Formula; Symmetry; Functional; max. polar LO freq. [1/cm]
orthorhombic FMoNa3O4; Pnma, #62; r2SCAN meta-GGA; 935
monoclinic CaF5Sb; P21/c, #14; r2SCAN meta-GGA; 555
Te2SeO7; Pmn21; r2SCAN and r2SCAN+rVV10; 933
triclinic CaN2OW; P1, #1; r2SCAN meta-GGA; 1074
orthorhombic Ba2FeS5Sb; Pnma, #62; r2SCAN+rVV10 and PBEsol+U; 402
Ba5Bi2O10; Cc; r2SCAN meta-GGA; 630
cubic cadmium rhodium oxide (CdRh2O4); Fd-3m, #227; r2SCAN meta-GGA; 622
trigonal magnesium nickel oxide (Mg2NiO3); P-3m1, #164; r2SCAN+U and HSE06; 701
layered perovskite F4K2Mg; -; r2SCAN meta-GGA; 552
orthorhombic neodymium titanium oxide (Nd2TiO5); Pnma, #62; r2SCAN meta-GGA; 868
monoclinic cesium titanium iodide (CsTiI3); C2/c, #15; r2SCAN+U+rVV10 and PBEsol+U; 213
rhombohedral BO2Rb; R-3c, #167; r2SCAN meta-GGA; 1495
trigonal silver nickel indium fluoride (AgNiInF6); P-31c, #163; r2SCAN+U and HSE06; 501
tetragonal potassium manganese vanadium oxide (K2MnV2O7); P-421m, #113; r2SCAN+U and HSE06; 981
monoclinic BiCrO3; -; r2SCAN+U and HSE06; 677
NiTiTeO6; P-31c; r2SCAN+U and HSE06; 757
BaZn2(BO3)2; P-1; r2SCAN meta-GGA; 1413
pyrochlore Nd2O7Zr2; -; r2SCAN meta-GGA; 667
monoclinic lanthanum bismuth oxide (LaBiO4); P21/c, #14; r2SCAN meta-GGA; 652
tetragonal sodium gold fluoride (NaAuF4); I4/mcm, #140; r2SCAN meta-GGA; 626
Y2WO6; P212121; r2SCAN meta-GGA; 842
BaCuP2O7; P-1; r2SCAN and HSE06; 1251
tetragonal hafnium nickel aluminum antimonide (Hf2Ni2AlSb); I-42d, #122; r2SCAN meta-GGA; 318
tetragonal copper iron tin sulfide (Cu2FeSnS4); P-42m, #111; r2SCAN+U and PBEsol+U; 344
PbP7; P21/c; r2SCAN meta-GGA; 488
YInWO6; P42nm; r2SCAN meta-GGA; 834